C₄₀H₁₈F₁₀O₈ (space group P1̄, #2) | r2SCAN+rVV10 | n(C 2p) per atom summed over filled states 2.5 | occupied C 2p band centre relative to the VBM -5.48 eV | n(H 1s) per atom summed over filled states 0.7 | occupied H 1s band centre relative to the VBM -6.01 eV | n(O 2p) per atom summed over filled states 4.4 | occupied O 2p band centre relative to the VBM -4.41 eV
C₁₅H₁₇IO₃ (space group P1̄, #2) | r2SCAN+rVV10 | calculated E_g^dir (with SOC) 3.32 eV
LiS₂V (space group P6₃/mmc, #194), temperature: 300 | r²SCAN (remark: without scattering by spins) | lattice thermal conductivity along the most conductive direction at room temperature (BTE, r2SCAN) 16.92 W m-1 K-1 | direction-averaged phonon thermal conductivity of the isotopically pure crystal at room temperature from the Boltzmann transport equation with r2SCAN 12.67 W m-1 K-1 | phononic thermal conductivity κ_ph parallel to the crystallographic a axis at room temperature from the BTE at the r2SCAN level 16.92 W m-1 K-1 | b-axis lattice thermal conductivity at room temperature from the Boltzmann transport equation with r2SCAN 16.92 W m-1 K-1 | κ_L along c at room temperature (r2SCAN-BTE) 3.53 W m-1 K-1
GdSnGe (space group Cmcm) | r²SCAN | ⟨q_Bader⟩(Gd) 1.47 e | ⟨q_Bader⟩(Sn) -0.50 e | ⟨q_Bader⟩(Ge) -0.98 e
Cl₆NbRb₂ (space group Fm3̄m, #225) | r2SCAN+rVV10 | on-site magnetic moment m_Nb 0.63 Bohr magnetons
BaMo₄Nd₂O₁₆ (space group C2/c, #15) | r2SCAN shifted to the HSE06 gap (remark: 4f levels left out) | E_onset (direct absorption, α = 1/μm) 4.96 eV | calculated absorption onset energy minus bandgap 0.11 eV | E_onset (direct absorption, α = 10/μm) 5.16 eV | absorption coefficient at 589 nm from direct transitions 0.00 per μm | ideal PCE at 0.5 μm absorber thickness (direct transitions only) 0.0 %
Rb6NbI12 (space group R-3) | r2SCAN+rVV10 | calculated band gap with SOC 0.00 eV
D023 Al₃Hf | r²SCAN | resistivity ρ at 300 K 11.0 μΩ-cm [observed: resistivity 16.8 μΩ cm (293 K)]